With r²SCAN, we obtain for hexagonal BaMgAg3 intermetallic [No. 194] an absorption cross section per unit volume of a small sphere in water from 400 to 700 nm of 31 μm²/μm³ and an absorption cross section per unit volume of a small sphere in water from 700 to 1350 nm of 5.7 μm²/μm³. With r2SCAN+rVV10, we obtain for tetragonal Ag2AsAuSe4 [No. 82] an absorption cross section per unit volume of a small sphere in water from 400 to 700 nm of 10 μm²/μm³ and an absorption cross section per unit volume of a small sphere in water from 700 to 1350 nm of 7.4 μm²/μm³. Calculations on tetragonal HfPd5Sn intermetallic [No. 123] with r²SCAN yield an absorption cross section per unit volume of a small sphere in water from 400 to 700 nm of 11 μm²/μm³ and an absorption cross section per unit volume of a small sphere in water from 700 to 1350 nm of 2.5 μm²/μm³. Calculations on monoclinic Ca3Pd7P4 (calcium palladium phosphide) [No. 12] with r²SCAN yield an absorption cross section per unit volume of a small sphere in water from 400 to 700 nm of 19 μm²/μm³ and an absorption cross section per unit volume of a small sphere in water from 700 to 1350 nm of 7.7 μm²/μm³. Calculations on tetragonal ScAu2Al2 intermetallic [No. 139] with r²SCAN yield an absorption cross section per unit volume of a small sphere in water from 400 to 700 nm of 18 μm²/μm³ and an absorption cross section per unit volume of a small sphere in water from 700 to 1350 nm of 6.1 μm²/μm³. Calculations on orthorhombic Ga3Al5 intermetallic [No. 65] with r²SCAN yield an absorption cross section per unit volume of a small sphere in water from 400 to 700 nm of 1.9 μm²/μm³ and an absorption cross section per unit volume of a small sphere in water from 700 to 1350 nm of 0.75 μm²/μm³. With r²SCAN, we obtain for monoclinic Ti2NiSi2 (titanium nickel silicide) [No. 12] an absorption cross section per unit volume of a small sphere in water from 400 to 700 nm of 15 μm²/μm³ and an absorption cross section per unit volume of a small sphere in water from 700 to 1350 nm of 5.2 μm²/μm³. With r²SCAN, we obtain for orthorhombic La3Rh4P4 (lanthanum rhodium phosphide) [No. 71] an absorption cross section per unit volume of a small sphere in water from 400 to 700 nm of 12 μm²/μm³ and an absorption cross section per unit volume of a small sphere in water from 700 to 1350 nm of 5.3 μm²/μm³.